First-principles data

DFT-PBEsol predicts that AuZnInSe3 (gold zinc indium selenide) (Cm) has a mean distance between the gold site and the 4 closest atoms of 2.574 angstrom.